DFT results

| formula | space group | method | result |
|---|---|---|---|
| YZnAl | #187 | DFT (r2SCAN) | electrons per atom (filled shells, Y 4d) 2.4; band centre from the Fermi level (filled shells, Y 4d) -1.89 eV; electrons per atom (filled shells, Zn 3d) 9.9; band centre from the Fermi level (filled shells, Zn 3d) -7.35 eV; electrons per atom (filled shells, Al 3p) 2.7; band centre from the Fermi level (filled shells, Al 3p) -2.20 eV |
| Pd3Cu2Au4 | C2/m | DFT (r2SCAN) | electrons per atom (filled shells, Pd 4d) 9.5; band centre from the Fermi level (filled shells, Pd 4d) -2.31 eV; electrons per atom (filled shells, Cu 3d) 9.8; band centre from the Fermi level (filled shells, Cu 3d) -2.14 eV; electrons per atom (filled shells, Au 5d) 9.7; band centre from the Fermi level (filled shells, Au 5d) -4.29 eV |
| AuSb2S2 | P21/m | r2SCAN+rVV10 | electrons per atom (filled shells, Au 5d) 9.7; band centre from the Fermi level (filled shells, Au 5d) -4.33 eV; electrons per atom (filled shells, Sb 5s) 1.8; band centre from the Fermi level (filled shells, Sb 5s) -8.95 eV; electrons per atom (filled shells, Sb 5p) 2.7; electrons per atom (filled shells, S 3p) 4.6 |
| Hf5AgSn3 | #193 | DFT (r2SCAN) | electrons per atom (filled shells, Hf 5d) 3.2; band centre from the Fermi level (filled shells, Hf 5d) -1.97 eV; electrons per atom (filled shells, Ag 4d) 9.7; band centre from the Fermi level (filled shells, Ag 4d) -5.62 eV; electrons per atom (filled shells, Sn 5s) 1.3; band centre from the Fermi level (filled shells, Sn 5s) -8.13 eV |
| KGaSb | Pmmn | r2SCAN+rVV10 | electrons per atom (filled shells, K 3p) 6.0; band centre from the Fermi level (filled shells, K 3p) -15.76 eV; electrons per atom (filled shells, Ga 4s) 1.5; band centre from the Fermi level (filled shells, Ga 4s) -5.87 eV; electrons per atom (filled shells, Ga 4p) 1.9; electrons per atom (filled shells, Sb 5s) 1.6 |
| FeNi2 | #12 | DFT (r2SCAN) | electrons per atom (filled shells, Fe 3d) 6.7; band centre from the Fermi level (filled shells, Fe 3d) -3.28 eV; electrons per atom (filled shells, Ni 3d) 8.8; band centre from the Fermi level (filled shells, Ni 3d) -2.37 eV |
| Y8PtGa2 | #12 | DFT (r2SCAN) | electrons per atom (filled shells, Ga 4p) 2.6; band centre from the Fermi level (filled shells, Ga 4p) -1.72 eV |
| GaCr2Se4 | Fd-3m | DFT (r2SCAN) | electrons per atom (filled shells, Ga 4s) 1.2; band centre from the Fermi level (filled shells, Ga 4s) -7.90 eV; electrons per atom (filled shells, Ga 4p) 1.6; electrons per atom (filled shells, Cr 3d) 4.7; band centre from the Fermi level (filled shells, Cr 3d) -2.93 eV; electrons per atom (filled shells, Se 4p) 4.6 |
| ZrSnPo | #129 | r2SCAN+rVV10 | electrons per atom (filled shells, Zr 4d) 3.1; band centre from the Fermi level (filled shells, Zr 4d) -2.56 eV; electrons per atom (filled shells, Sn 5s) 1.3; band centre from the Fermi level (filled shells, Sn 5s) -7.96 eV; electrons per atom (filled shells, Sn 5p) 2.8; band centre from the Fermi level (filled shells, Sn 5p) -3.47 eV |
| Li2ZnGa | #216 | DFT (r2SCAN) | electrons per atom (filled shells, Zn 3d) 10; band centre from the Fermi level (filled shells, Zn 3d) -7.37 eV; electrons per atom (filled shells, Ga 4s) 1.5; band centre from the Fermi level (filled shells, Ga 4s) -6.37 eV; electrons per atom (filled shells, Ga 4p) 3.4; band centre from the Fermi level (filled shells, Ga 4p) -2.17 eV |
| ordered TlIn1.5Ga0.5I3 | #12 | r2SCAN+rVV10 | electrons per atom (filled shells, Tl 6s) 2.0; band centre from the valence band top (filled shells, Tl 6s) -4.87 eV; electrons per atom (filled shells, Tl 6p) 1.0; electrons per atom (filled shells, In 5s) 1.9; band centre from the valence band top (filled shells, In 5s) -3.17 eV; electrons per atom (filled shells, In 5p) 1.0 |
| Y8BSe4S3 | R-3m | DFT (r2SCAN) | electrons per atom (filled shells, Y 4d) 2.1; electrons per atom (filled shells, B 2p) 2.7; band centre from the Fermi level (filled shells, B 2p) -1.60 eV; electrons per atom (filled shells, Se 4p) 4.7; band centre from the Fermi level (filled shells, Se 4p) -4.68 eV; electrons per atom (filled shells, S 3p) 4.6 |